B2 AuZn [Pm-3m] by DFT (r2SCAN) -> unit cell volume (2 atoms) 31.28 Å³, volume per atom 15.64 Å³
Ag2GaAlS4 [I-4] by r²SCAN+rVV10 -> unit cell volume (16 atoms) 337.3 Å³